{"formula": "SrIrRhO6 (strontium iridium rhodium oxide)", "sg": "P312", "xc": "PBEsol+SOC", "remark": "doubtful", "net magnetic moment [μB/formula unit]": 0.07}
{"formula": "Ag2AsNi2O6", "sg": "C2/m", "xc": "DFT (r2SCAN)", "remark": "the magnetic order is undecided", "magnetic moment [μB per formula unit]": 3.00}
{"formula": "CsNa2Sb (cesium sodium antimonide)", "sg": "Fm-3m", "xc": "DFT-PBE", "net moment [μB/formula unit]": 0.00}
{"formula": "Cu3Au-type Ni3Pt", "xc": "LDA (VWN)", "total magnetic moment per formula unit [μB]": 2.08}
{"formula": "Cu3CeBi2 intermetallic", "sg": "P-3m1", "xc": "HISS", "remark": "another spin order may be lower", "magnetic moment [μB per formula unit]": 1.15}
{"formula": "BaFeLaMnO6", "sg": "P4/nmm", "xc": "DFT (r2SCAN)", "magnetic moment per formula unit [μB]": 0.00}
{"formula": "BaLaCrO4 (barium lanthanum chromium oxide)", "sg": "I4mm", "xc": "r²SCAN+U", "magnetic moment [μB per formula unit]": 0.00}
{"formula": "CdCu2S2Se2Sn", "sg": "C2", "xc": "hybrid DFT (HSE06)", "net magnetic moment [μB per formula unit]": 0.00}